Computed values

- ZnInHfN3 in R3m: r2SCAN density 9.01 g cm⁻³, decomposition energy ΔE_d (compound minus competing phases) 82 meV per atom, cohesive energy per atom 4.83 eV atom⁻¹
- PrNi2Sb2 in P4/nmm: r2SCAN average atomic basin volume of praseodymium from Bader analysis 21.0 Å3, average atomic basin volume of nickel from Bader analysis 15.2 Å3, average atomic basin volume of antimony from Bader analysis 24.1 Å3
- HfO2 (100) [Pca2_1]/Sr3GeO (010) [Pnma]: r²SCAN+rVV10 with HSE06 band edges valence-band edge of HfO2 above that of Sr3GeO -5.52 eV, conduction-band edge of HfO2 above that of Sr3GeO -0.14 eV
- Al2BAs3 in P3m1: PBEsol computed direct band gap 0.390 eV
- Ba2ZnB2S6 in C2/m: r²SCAN with spin–orbit coupling valence-band spin splitting 0.00 meV, linear spin-splitting coefficient for holes 0.00 eV Å, energy separation of the spin-split conduction bands 0.00 meV, spin-splitting parameter α of the conduction band 0.00 eV Å
- Ti4Cr2In5 in P2/m: r2SCAN mean atomic volume 19.0 Å3/atom
- Al2BiP in I-42d: r²SCAN+rVV10 r2SCAN Boltzmann-transport lattice thermal conductivity κ_l along the best-conducting direction at 300 K 24.12 W m⁻¹ K⁻¹
- CsLuO2 in P6_3/mmc, in the unit cell of RbLuO2: PBEsol0 computed VBM–CBM gap 4.69 eV
- CoNi2Pt in I4/mmm: r²SCAN with spin–orbit coupling magnetocrystalline anisotropy constant -4.48 MJ/m³, magnetic anisotropy energy (MAE) -0.45 meV per magnetic atom, spin magnetization 0.95 T
- Sr14Al8Ge3(10-11) slab in R-3, top layer half a layer of Sr, then Al, from the bulk band edges: HSE06 surface electron affinity χ 2.71 eV
- MoCu5 in Cmmm, in the unit cell of MoNi5: PBEsol computed VBM–CBM gap 0.00 eV
- Hf3RhCoCuAl3 in P-6: MACE-MPA-0 (machine-learned potential) mean atomic volume 16.2 Å3/atom